Computed values

r²SCAN+U gives fresnoite-type Ba₂O₈Si₂V an energy above hull of 0.0 meV/atom and a density of 4.47 g/cm³. r²SCAN gives O₆SnTiZn₂ [R3, no. 146] a formation energy of -2.16 eV/atom. r²SCAN predicts that the (101̄7) surface plane of Ir₅Ru₄ [R3̄m, no. 166] has a work function of 5.22 eV. r²SCAN+rVV10 predicts that OY [P3̄m1, no. 164] has a field gradient Vzz (Y) of 3.44 ×10²¹ V/m², a field gradient's asymmetry (Y) of 0.00, a field gradient Vzz (O) of -0.64 ×10²¹ V/m², a field gradient's asymmetry (O) of 0.00, a quadrupole coupling size (O) of 0.396 MHz and a highest NQR line (O) of 0.119 MHz. r²SCAN+rVV10 predicts that C₅H₄BrCl₂CuN [C2/c, no. 15] has a mean Bader basin volume (N) of 12.1 Å³, a mean Bader basin volume (H) of 6.2 Å³, a mean Bader basin volume (Cu) of 11.1 Å³, a mean Bader basin volume (C) of 10.6 Å³, a mean Bader basin volume (Br) of 36.1 Å³ and a mean Bader basin volume (Cl) of 30.3 Å³. HSE06 gives the (010) surface plane of GaS₂ [P1̄, no. 2] (terminated by S over S and 2 Ga, from the bulk band edges) a surface ionization energy of 5.83 eV. r²SCAN predicts that MnRhTiSe4 [Cm] has a plasma frequency of 1.70 eV, a rms Fermi velocity of 2.76 ×10⁵ m/s, a resistivity times mean free path of 49.6 ×10⁻¹⁶ Ω m², a lowest plasma frequency of 1.12 eV, a highest plasma frequency of 1.96 eV and a resistivity times mean free path along best axis of 36.4 ×10⁻¹⁶ Ω m². WC predicts that the (110) surface plane of AgHf₃Mn₂ [P4/mmm, no. 123] (4.4 Å film) (remark: doubtful: it includes the strain energy of another functional's geometry) has a surface energy of 2.13 J/m2.